First-principles data

PBE0 run on Li2Si3B2O10 (C2) finished: unit cell volume = 692.2 Å³, number of formula units Z = 4
optB88-vdW run on CrN (P-62m) finished: unit cell volume (6 atoms) = 53.81 Å³